Computed values

- Sc5SiS4 (space group I4/m): r²SCAN enthalpy of formation -1.9 eV/atom
- La3BiAs (space group Pnma): r2SCAN+rVV10 enthalpy of formation -1.2 eV/atom
- zinc silicon arsenide (space group Pna2_1): GGA-PBEsol enthalpy of formation -0.2 eV/atom [experimental value: ZnSiAs2 (I-42d): formation enthalpy -92.9 kJ/mol]
- YScPd2Ga2 (space group P-3m1): r²SCAN enthalpy of formation -0.9 eV/atom
- TlLaCu2F8 (space group I422): r²SCAN enthalpy of formation -2.7 eV/atom
- Mg2Ni3Si (space group R-3m): rev-vdW-DF2 (remark: doubtful: it includes the strain energy of another functional's geometry) enthalpy of formation -0.5 eV/atom
- CsNb18V12Mo2Cr15Si8Te2 (space group P-6m2): r²SCAN enthalpy of formation -0.2 eV/atom
- PdNiCuSn (space group Pmmm): N12 enthalpy of formation -0.4 eV/atom